With MACE-MPA-0 (machine-learned potential), we obtain for ordered CaAl1.5In0.5O4 [Pm, #6] a volume of the conventional unit cell (14 atoms) of 163.1 Å³.
Calculations on Li3MoO3H3 [R3, #146] with DFT-HSE06 yield a volume of the conventional unit cell (hexagonal axes) of 298.9 Å³, a number of atoms in the cell of 30 and a volume per atom of 9.964 Å³.
With HSE12s, we obtain for molybdenum arsenide (MoAs2) [P-6m2, #187] a volume of the conventional unit cell (3 atoms) of 55.32 Å³ and a volume per atom of 18.44 Å³.
With r2SCAN+rVV10, we obtain for barium palladium bismuth hydride (BaPdBiH) [P3m1, #156] a volume of the conventional unit cell (Z = 1) of 95.80 Å³ and a volume per atom of 23.95 Å³.
With PET-OMat (a learned potential that was trained on PBE), at its own relaxed structure and not DFT's, we obtain for orthorhombic Sb2Se3 [Pnma] a volume of the conventional unit cell (Z = 4) of 594.4 Å³.
With DFT (LDA), we obtain for the Zr-Mn-Zn-Cu compound ZrMnZn2Cu2 [Imm2, #44] a volume of the conventional unit cell of 160.3 Å³ and a number of formula units Z of 2.
Calculations on fcc La [Fm-3m] with DFT-PBE yield a volume of the conventional unit cell of 147.4 Å³ and a number of atoms in the cell of 4.
With r2SCAN+rVV10, we obtain for ScGeF7 [P21, #4] a volume of the conventional unit cell of 210.1 Å³ and a number of atoms in the cell of 18.
Calculations on Li2GeO3 [Cmc21] with SCAN yield a volume of the conventional unit cell of 253.0 Å³ and a number of formula units Z of 4.
Calculations on La2Hf2O7 [Cmc21] with DFT-HSE06 yield a volume of the conventional unit cell (Z = 4) of 644.2 Å³.
With DFT-r2SCAN, we obtain for tantalum manganese silicide (TaMnSi2) [Immm, #71] a volume of the conventional unit cell of 637.9 Å³ and a number of formula units Z of 12.
With DFT (LDA), we obtain for cesium yttrium mercury selenide (CsYHgSe3) [Cmcm, #63] a volume of the conventional unit cell (24 atoms) of 700.3 Å³ and a volume per atom of 29.18 Å³.
With r2SCAN+rVV10, we obtain for aluminum zirconium telluride (AlZrTe) [I4/mmm, #139] a volume of the conventional unit cell (Z = 4) of 263.8 Å³.
With WC, we obtain for potassium barium platinum oxide (K2BaPtO4) [I-4m2, #119] a volume of the conventional unit cell of 273.9 Å³ and a number of formula units Z of 2.
Calculations on tungsten arsenide (WAs) [I41md, #109] with PET-OMAD-S (machine-learned potential) yield a volume of the conventional unit cell of 127.8 Å³, a number of formula units Z of 4 and a volume per atom of 15.98 Å³.
With r2SCAN+rVV10, we obtain for MoPt3Pd3 [P63/m] a volume of the conventional unit cell of 208.2 Å³ and a number of formula units Z of 2.
With DFT-r2SCAN, we obtain for LiCu2AgCl4 [I-4] a volume of the conventional unit cell (16 atoms) of 338.3 Å³ and a volume per atom of 21.14 Å³.
With DFT-PBEsol, we obtain for TlAsF4 [C2, #5] a volume of the conventional unit cell (Z = 2) of 226.5 Å³.
Calculations on PtTa2S4Se2 [C2/m] with r2SCAN+D3(BJ) yield a volume of the conventional unit cell of 363.8 Å³ and a number of atoms in the cell of 18.
With DFT-r2SCAN, we obtain for CsCl-type ScAl a volume of the conventional unit cell of 38.28 Å³ and a number of formula units Z of 1.
Calculations on Ra2UZrO6 [Fm-3m] with r2SCAN+U yield a volume of the conventional unit cell (Z = 4) of 666.8 Å³.
Calculations on Ti3MoCN [C2, #5] with DFT-PBE yield a volume of the conventional unit cell of 154.6 Å³ and a number of atoms in the cell of 12.
With MS2, we obtain for AlB2-type MgB2 a volume of the conventional unit cell (Z = 1) of 28.41 Å³.
With MACE-MPA-0 (machine-learned potential), we obtain for aluminum vanadium nitride (Al3V3N8) [P-6, #174] a volume of the conventional unit cell of 179.7 Å³ and a number of formula units Z of 1.
With HSE06+D3(BJ), we obtain for PtNb2S4Se2 [C2/m, #12] a volume of the conventional unit cell (18 atoms) of 336.8 Å³ and a volume per atom of 18.71 Å³.
With SevenNet-0+D3(BJ) (machine-learned potential), we obtain for hafnium titanium sulfide (HfTiS4) [P2/m, #10] a volume of the conventional unit cell of 118.0 Å³ and a number of formula units Z of 1.
With DFT-r2SCAN, we obtain for CuAu-I-type MnIr a volume of the conventional unit cell (2 atoms) of 27.10 Å³.
With DFT-r2SCAN, we obtain for titanium niobium oxide (TiNb3O6) [R-3, #148] a volume of the conventional unit cell (hexagonal axes) of 784.2 Å³ and a number of formula units Z of 6.
Calculations on RhCuIn3 [I4mm] with PET-OMat-S (machine-learned potential) yield a volume of the conventional unit cell (Z = 2) of 192.0 Å³.
With DFT-r2SCAN, we obtain for the Sc-Ru-Cu-Zn compound Sc4RuCu2Zn [R-3m, #166] a volume of the conventional unit cell (hexagonal axes, Z = 3) of 412.0 Å³.
With BEEF-vdW, we obtain for KSbSe2 [C2/c, #15] a volume of the conventional unit cell (Z = 4) of 571.3 Å³.
Calculations on the Pt-Cu-In-Ga compound Pt4Cu2InGa [I4/mmm, #139] with DFT-r2SCAN yield a volume of the conventional unit cell of 236.3 Å³ and a number of formula units Z of 2.